Compound & Symmetry & Case & measured & Functional & Remark & Result \\
\hline
CaZn & Cmcm, no. 63 & - & - & phonons alone in PBEsol, at 300 K & - & 300 K mean free path of conduction electrons 6.9 nm \\
HfWN₂ & P-6m2, no. 187 & (11-20)-oriented surface, thickness t = 5.8 Å & - & vdW-DF-cx & doubtful: it includes the strain energy of another functional's geometry & surface formation energy 3.03 J/m2 \\
rock-salt holmium arsenide & - & - & - & DFT (PBE) & 4f levels left out & theoretical energy gap 0.00 eV \\
SrSnP & P4/nmm, no. 129 & - & - & r2SCAN meta-GGA & - & formation energy per atom -0.88 eV atom⁻¹ \\
K₂MnOF₄ & P4/mmm, no. 123 & - & - & r2SCAN+U & - & magnetic moment 0.00 μ_B/atom \\
HfTiMo & Cmcm, no. 63 & - & - & DFT (PBE) & - & volumetric mass density 9.78 g/cm³; energy above the lowest-energy combination of other phases -13 meV/atom; energy of cohesion 6.10 eV atom⁻¹; density of states at the Fermi level 1.16 per eV per atom \\
wurtzite zinc(II) selenide & - & - & density 5.266 g/cm³ (wurtzite) & DFT-LDA & - & volumetric mass density 5.55 g/cm³ \\
Ga4Hf3O12 & R3 & - & - & r2SCAN meta-GGA & - & magnetic moment 0.00 μ_B/atom \\
SrPdSi₃ & I4mm, no. 107 & - & - & DFT (PBE) & - & volumetric mass density 4.90 g/cm³; energy above the lowest-energy combination of other phases -46 meV/atom; energy of cohesion 4.33 eV atom⁻¹; density of states at the Fermi level 0.34 per eV per atom \\
CaTi2O4-type magnesium chromite & - & - & - & PBEsol+DMFT at 600 K & - & magnetic-ion character at the poorer band edge in DMFT, set to 0 if gapless or if a wide band determines the gap 80 %; DMFT lasting moment m averaged over the Cr sites 2.9 Bohr magnetons \\
chalcopyrite Ga₀.₅In₀.₅As & - & - & Ga0.5In0.5As (alloy, F-43m): band gap 0.81 eV & HSE03 & - & theoretical energy gap 0.69 eV \\
NaTaF6 & Fm-3m & - & - & r2SCAN meta-GGA & - & ion-clamped dielectric constant 1.80; frequency of the softest optical mode at the Brillouin-zone center -13 cm⁻¹; maximum phonon frequency ω_max at Γ (with NAC) 705 cm⁻¹ \\